Calculated properties

## Y2GeS (space group R-3m)
r²SCAN results
bulk modulus: 75 GPa

## Gd2Mg2O5 (space group P-3m1)
r²SCAN results
volumetric mass density: 6.30 g/cm³
formation energy ΔE_cp relative to the most competing phases: 70 meV atom⁻¹
cohesive energy of the solid: 6.17 eV/atom

## SrGdFe4C4 (space group P4/mmm)
r²SCAN results
strontium 4d density of states at the Fermi energy per eV per strontium atom: 0.22
gadolinium 5d density of states at the Fermi energy per eV per gadolinium atom: 0.35
gadolinium 4f density of states at the Fermi energy per eV per gadolinium atom: 0.078
iron 3d density of states at the Fermi energy per eV per iron atom: 0.74
carbon 2p density of states at the Fermi energy per eV per carbon atom: 0.15

## C14H14N2NiO5S2 (space group P-1)
r2SCAN+rVV10 results
mean Ni spin moment together with the spin it induces in its surroundings: 2 Bohr magnetons